Calculations on Y2VIr3 (R-3m, rhombohedral) with PBEsol with spin–orbit coupling yield a resistivity at 300 K with current parallel to a of 30 uOhm cm and a resistivity ρc at T = 300 K of 17 uOhm cm.

With r²SCAN shifted to the HSE06 gap, we obtain for RhGeTe (Pbca, orthorhombic) a zero-frequency electronic refractive index of 4.50, an ε∞ of 20.3, a n at 589 nm of 4.90, an optical birefringence (λ → ∞) of 0.510, a birefringence at 589 nm of 0.599 and a lowest photon energy with direct absorption coefficient α_dir ≥ 1 μm⁻¹ of 1.27 eV.

With PET-OMAD-S (machine-learned potential), we obtain for TaPtCuZn (F-43m, cubic) a min. optical phonon freq. at Γ (imag. as negative) of 104.8 cm-1.

With HSE06+D3, we obtain for Ga35AlSe36 (P3m1, trigonal) a computed band gap Eg of 1.76 eV.

With r²SCAN+U, we obtain for Ca3ZnCoO6 (C2/c, monoclinic) a computed Eg (direct) of 0.97 eV.

With DFT-r2SCAN, we obtain for ScIr2Ga2 (P4/mbm, tetragonal) a d ln M/d ln V of 1.24 and a bulk modulus of elasticity of 190 GPa.

With r²SCAN+rVV10 with HSE06 band edges, we obtain for interstitial arsenic (As_i) in InAsSe3 (C2/m, monoclinic) (in the growth that favours it most) (remark: further charges may be stable) a defect formation energy with EF halfway between the VBM and CBM of 0.13 eV.

With DFT-r2SCAN, we obtain for Cu2InGaO4 (P-3m1, trigonal) (at 600 K) a median heat-carrier speed in the most thermally conductive direction of 3.4 km/s and a median phonon scattering time for heat-carrying modes in the direction of best heat conduction of 9.5 ps.

Calculations on Ag(SO2)(AsF6) (P2_1/c, monoclinic) with DFT-r2SCAN yield a density of 3.78 g/cc, an E_hull (compound itself excluded from the hull) of 11 meV per atom and a cohesive energy Ec of 3.59 eV atom⁻¹.

With r²SCAN with HSE06 band edges, we obtain for Fe on Mg's site in Mg5SeS4 (I4/mmm) (site 2a at 0 0 0) an unpaired electron number in the q = +2 state of 4, an unpaired electron number in the q = +1 state of 5, an unpaired electron number in the q = 0 state of 4 and an unpaired electron number in the q = -1 state of 3.

Calculations on Li2BiCo3O8 (P4_332, cubic) (no spin) with r²SCAN+U yield a K0 of 142 GPa.

Calculations on CaCu2Ga3 (P6/mmm, hexagonal) with DFT-PBEsol (remark: without LO-TO splitting) yield a highest phonon wavenumber at q = 0 (without LO–TO splitting) of 260 cm-1.